When orthorhombic Al3PdSc [Pnma, orthorhombic] is calculated with r²SCAN, the DOS at the Fermi level is 0.44 per eV per atom.

We ran r²SCAN on La3Ag11 [Immm] and found that its DOS at the Fermi level is 0.53 per eV per atom.